First-principles data

Formula & Symmetry & Theory & Result \\
\hline
CoPdN3 & R3c & r²SCAN & cell volume (hexagonal axes, 30 atoms) 287.5 Å³ \\
WZr₃S₄Se₂Te₂ & P3m1 & r2SCAN+D3(BJ) & cell volume 567.9 Å³; number of formula units Z 2 \\
Na₄GaVO₄ & R3̄m & r²SCAN & cell volume (hexagonal axes, 30 atoms) 409.2 Å³ \\
LaVO₄ (lanthanum vanadate) & P2₁/c & B3LYP & cell volume (Z = 4) 344.9 Å³ \\
Cu₂₄PbGe₇ & Imm2 & r²SCAN & cell volume (Z = 2) 813.4 Å³ \\
KNiSnS3 & P21/m & r²SCAN & cell volume (12 atoms) 283.1 Å³; volume per atom 23.59 Å³ \\
ZnO (zinc oxide) & - & PET-MAD-S 1.6+D3(BJ) (machine-learned potential) & cell volume (Z = 2) 46.74 Å³ \\
CsInBr₃ & Fm3̄m & r²SCAN & cell volume (40 atoms) 1532 Å³ \\
TaW₂N₃ & R32 & LDA & cell volume (hexagonal axes, 18 atoms) 180.3 Å³ \\
monoclinic AlGaO3 & C2/m & MACE-MPA-0+D3(BJ) (machine-learned potential) & cell volume 204.1 Å³; number of formula units Z 4 \\
AlMgZnSbO6 & R3 & HSE06 & cell volume (hexagonal axes) 301.4 Å³; number of formula units Z 3 \\
cubic Laves phase YIr₂ & - & r2SCAN0 & cell volume 421.0 Å³; number of atoms in the cell 24 \\
CsPbBrCl₂ perovskite & P4/mmm & PBEsol & cell volume (5 atoms) 186.2 Å³ \\
chalcopyrite copper indium telluride & - & r2SCAN+rVV10 & cell volume (Z = 4) 476.8 Å³ \\
La₂CeO₄Te & P4/mmm & PBE & cell volume (8 atoms) 152.2 Å³ \\
Ge₂N₂O & Cmc2₁ & PET-OMAD-S (machine-learned potential) & cell volume 276.4 Å³; number of atoms in the cell 20 \\
MoAs₂ (molybdenum diarsenide) & C2/m & PET-MAD-S 1.6 (machine-learned potential) & cell volume (Z = 4) 206.3 Å³; volume per atom 17.19 Å³ \\
MgMnZn₄Se₆ & P6̄ & SevenNet-0 (machine-learned potential) & cell volume 277.9 Å³; number of formula units Z 1; volume per atom 23.16 Å³ \\
Y3GaTe2 & C2/m & r²SCAN & cell volume (Z = 4) 686.9 Å³ \\
Sr₂CaLaIr & P4/mmm & r²SCAN & cell volume 201.6 Å³; number of atoms in the cell 5 \\
LiCuMnSe₂ & P2₁/m & r²SCAN & cell volume 190.4 Å³; number of formula units Z 2 \\
Sc₂Ta₆Be₂C₉ & R3̄m & r²SCAN & cell volume (hexagonal axes, Z = 3) 609.3 Å³ \\
NaSnTe₂ & I4/mcm & PBEsol & cell volume (16 atoms) 478.3 Å³; volume per atom 29.89 Å³ \\
Ba4GeSb & Pnma & r²SCAN & cell volume 990.5 Å³; number of formula units Z 4 \\